r²SCAN with HSE06 band edges run on tetragonal zircon bismuth vanadate (I4_1/amd), H_i (remark: further charges may be stable) finished: emission FWHM at 300 K for hole capture in charge state 0 = 0.70 eV
r²SCAN with HSE06 band edges run on CaMgP2O7 (P-1), N on O's site, site 2i at 0.22 0.89 0.02 finished: free-to-bound emission linewidth at 300 K (electron capture in charge state 0) = 0.91 eV
r²SCAN with HSE06 band edges run on barium calcium tungstate (I4/m), H_i (remark: further charges may be stable) finished: emission FWHM at 300 K for hole capture in charge state 0 = 0.67 eV
r²SCAN with HSE06 band edges run on post-perovskite magnesium metagermanate (Cmcm), V_Ge (remark: further charges may be stable) finished: free-to-bound emission linewidth at 300 K (electron capture in charge state -3) = 0.77 eV
DFT-HSE06 run on 2H-molybdenum disulfide (P6_3/mmc), Rh_Mo finished: free-to-bound emission linewidth at 300 K (electron capture in charge state 0) = 0.20 eV
r²SCAN with HSE06 band edges run on lithium niobate-type magnesium titanate, F_O (remark: further charges may be stable) finished: emission FWHM at 300 K for hole capture in charge state 0 = 0.67 eV
r²SCAN with HSE06 band edges run on potassium tetrathionate (Cc), F_O, site 4a at 0.12 0.06 0.44 finished: emission FWHM at 300 K for hole capture in charge state -1 = 0.66 eV
r²SCAN with HSE06 band edges run on orthorhombic aluminum molybdate, Mg_Al finished: free-to-bound emission linewidth at 300 K (electron capture in charge state 0) = 0.62 eV